Computed values

According to DFT-r2SCAN, ScVBO4 in Pnma has a unit cell volume of 276.4 Å³, a number of atoms in the cell of 28 and a volume per atom of 9.870 Å³. At the PET-OMat-S (machine-learned potential) level, ZnIn₂SnAs₄ in I-42m shows a unit cell volume of 448.2 Å³ and a number of formula units Z of 2. According to r2SCAN+rVV10, In₄S₅ in C2/m has a unit cell volume of 401.6 Å³ and a number of formula units Z of 2. At the DFT-HSE06 level, AgLaOS in P4/nmm shows a unit cell volume of 150.6 Å³ and a number of atoms in the cell of 8. At the DFT-PBEsol level, Zr₃Pd₅ in P4/mmm shows a unit cell volume (8 atoms) of 137.0 Å³ and a volume per atom of 17.13 Å³. According to DFT-PBEsol, In₂BiP in P-4m2 has a unit cell volume of 124.6 Å³ and a number of formula units Z of 1. At the r2SCAN+rVV10 level, BiSnF₅ in Pmn2₁ shows a unit cell volume (Z = 8) of 828.2 Å³ and a volume per atom of 14.79 Å³. According to DFT-r2SCAN, SiGe in P-6m2 has a unit cell volume of 85.23 Å³ and a number of formula units Z of 2.